## Sc2Rh5ZnB2 (P4/mbm, No. 127)
r2SCAN with the coupling to phonons results
Sommerfeld coefficient γ in r2SCAN, with any correction for spin-orbit coupling: 13.48 mJ/(mol K²)

## CaPtGa (Pnma)
Eliashberg theory (on r2SCAN's linear response, with PBEsol's spin-orbit correction) results
Sommerfeld coefficient γ in r2SCAN, with any correction for spin-orbit coupling: 5.37 mJ/(mol K²)
superconducting temperature by anisotropic Eliashberg theory in r2SCAN, with any correction for spin-orbit coupling: 0.6 K
electron-phonon coupling λ in r2SCAN, with any correction for spin-orbit coupling: 0.47
superconducting temperature by isotropic Eliashberg theory in r2SCAN, with any correction for spin-orbit coupling: 0.5 K
London penetration depth without defects in r2SCAN, with any correction for spin-orbit coupling: 66 nm
coherence length without defects in r2SCAN, with any correction for spin-orbit coupling: 760 nm

## Ti2Pt3 (Cmcm, No. 63)
Eliashberg theory (on r2SCAN's linear response, with PBEsol's spin-orbit correction) results
Sommerfeld coefficient γ in r2SCAN, with any correction for spin-orbit coupling: 9.62 mJ/(mol K²)
superconducting temperature by anisotropic Eliashberg theory in r2SCAN, with any correction for spin-orbit coupling: 0.6 K
electron-phonon coupling λ: 0.46
superconducting temperature by isotropic Eliashberg theory: 0.5 K
London penetration depth without defects in r2SCAN, with any correction for spin-orbit coupling: 74 nm
coherence length without defects in r2SCAN, with any correction for spin-orbit coupling: 668 nm